orthorhombic KHgSbTe₃ in Cmc2₁, #36
functional: r2SCAN+rVV10
field gradient Vzz (K): -0.073 ×10²¹ V/m²
quadrupole coupling size (K): 0.106 MHz
highest NQR line (K): 0.053 MHz
field gradient Vzz (Sb): -1.35 ×10²¹ V/m²

cubic Cs₂NaLuI₆ (cesium sodium lutetium iodide) in Fm3̄m, #225
functional: r2SCAN+rVV10
field gradient Vzz (Cs): 0.00 ×10²¹ V/m²
field gradient Vzz (Na): 0.00 ×10²¹ V/m²
field gradient Vzz (Lu): 0.00 ×10²¹ V/m²
field gradient Vzz (I): 16.3 ×10²¹ V/m²
field gradient's asymmetry (I): 0.00
quadrupole coupling size (I): 271 MHz

orthorhombic Hf₂AgN (hafnium silver nitride) in Cmcm, #63
functional: r²SCAN
field gradient Vzz (Ag): 11.2 ×10²¹ V/m²
field gradient's asymmetry (Ag): 0.08
field gradient Vzz (N): -0.37 ×10²¹ V/m²
field gradient's asymmetry (N): 0.08
quadrupole coupling size (N): 0.183 MHz
highest NQR line (N): 0.141 MHz

MnCu6Ge2 in C2/m
functional: r²SCAN
field gradient Vzz (Mn): 1.09 ×10²¹ V/m²
field gradient's asymmetry (Mn): 0.91
quadrupole coupling size (Mn): 8.68 MHz
highest NQR line (Mn): 2.33 MHz
field gradient Vzz (Ge): 8.57 ×10²¹ V/m²
field gradient's asymmetry (Ge): 0.09

monoclinic Ba₂InAsO in P2₁/m, #11
functional: r2SCAN+rVV10
field gradient Vzz (In): -11.1 ×10²¹ V/m²
field gradient's asymmetry (In): 0.44
quadrupole coupling size (In): 207 MHz
highest NQR line (In): 34.0 MHz
field gradient Vzz (As): -11.0 ×10²¹ V/m²
field gradient's asymmetry (As): 0.48

tetragonal Y₅In₂As (yttrium indium arsenide) in I4/mcm, #140
functional: r²SCAN
field gradient Vzz (In): -9.58 ×10²¹ V/m²
field gradient's asymmetry (In): 0.31
quadrupole coupling size (In): 179 MHz
highest NQR line (In): 29.6 MHz
field gradient Vzz (As): -8.66 ×10²¹ V/m²
field gradient's asymmetry (As): 0.00

trigonal NiTcBr₆ (nickel technetium bromide) in P3̄1m, #162
functional: r2SCAN+U+rVV10
field gradient Vzz (Ni): 0.197 ×10²¹ V/m²
field gradient's asymmetry (Ni): 0.12
quadrupole coupling size (Ni): 0.771 MHz
highest NQR line (Ni): 0.387 MHz
field gradient Vzz (Tc): -0.04 ×10²¹ V/m²
field gradient's asymmetry (Tc): 0.08

tetragonal KCaInCl₄ (potassium calcium indium chloride) in I4mm, #107
functional: r2SCAN+rVV10
field gradient Vzz (K): -1.29 ×10²¹ V/m²
field gradient's asymmetry (K): 0.00
quadrupole coupling size (K): 1.88 MHz
highest NQR line (K): 0.940 MHz
field gradient Vzz (Ca): 0.55 ×10²¹ V/m²
field gradient's asymmetry (Ca): 0.00

trigonal TlZnRuCl₆ (thallium zinc ruthenium chloride) in P312, #149
functional: r2SCAN+rVV10
field gradient Vzz (Tl): -7.87 ×10²¹ V/m²
field gradient's asymmetry (Tl): 0.11
field gradient Vzz (Zn): 1.05 ×10²¹ V/m²
field gradient's asymmetry (Zn): 0.08
quadrupole coupling size (Zn): 3.09 MHz
highest NQR line (Zn): 0.925 MHz

orthorhombic CoPdRhS₄ (cobalt palladium rhodium sulfide) in Imma, #74
functional: r²SCAN
field gradient Vzz (Co): -3.24 ×10²¹ V/m²
field gradient's asymmetry (Co): 0.62
quadrupole coupling size (Co): 32.9 MHz
highest NQR line (Co): 6.76 MHz
field gradient Vzz (Rh): -1.78 ×10²¹ V/m²
field gradient's asymmetry (Rh): 0.24

tetragonal intermetallic Y₅Al in P4/mmm, #123
functional: r²SCAN
field gradient Vzz (Al): -1.13 ×10²¹ V/m²
field gradient's asymmetry (Al): 0.00
quadrupole coupling size (Al): 4.02 MHz
highest NQR line (Al): 1.21 MHz

monoclinic C₁₆H₁₄OS in Pc, #7
functional: r2SCAN+rVV10
field gradient Vzz (O): 17.4 ×10²¹ V/m²
field gradient's asymmetry (O): 0.75
quadrupole coupling size (O): 10.7 MHz
highest NQR line (O): 2.96 MHz
field gradient Vzz (S): 17.5 ×10²¹ V/m²
field gradient's asymmetry (S): 0.79

monoclinic intermetallic CaBi₄ in C2/c, #15
functional: r2SCAN+rVV10
field gradient Vzz (Ca): -0.85 ×10²¹ V/m²
field gradient's asymmetry (Ca): 0.45
quadrupole coupling size (Ca): 0.841 MHz
highest NQR line (Ca): 0.176 MHz

monoclinic intermetallic Ni₆Cu₃Al in P2₁/m, #11
functional: r²SCAN
field gradient Vzz (Al): -0.78 ×10²¹ V/m²
field gradient's asymmetry (Al): 0.50
quadrupole coupling size (Al): 2.77 MHz
highest NQR line (Al): 0.795 MHz

hexagonal MgHf₄InN₂ (magnesium hafnium indium nitride) in P6̄m2, #187
functional: r²SCAN
field gradient Vzz (Mg): -2.14 ×10²¹ V/m²
field gradient's asymmetry (Mg): 0.00
quadrupole coupling size (Mg): 10.3 MHz
highest NQR line (Mg): 3.08 MHz
field gradient Vzz (In): -22.5 ×10²¹ V/m²
field gradient's asymmetry (In): 0.00

orthorhombic Ca₃BCNBr₂ in Pnma, #62
functional: r²SCAN
field gradient Vzz (B): -3.42 ×10²¹ V/m²
field gradient's asymmetry (B): 0.00
quadrupole coupling size (B): 3.36 MHz
highest NQR line (B): 1.68 MHz
field gradient Vzz (C): -0.94 ×10²¹ V/m²
field gradient's asymmetry (C): 0.16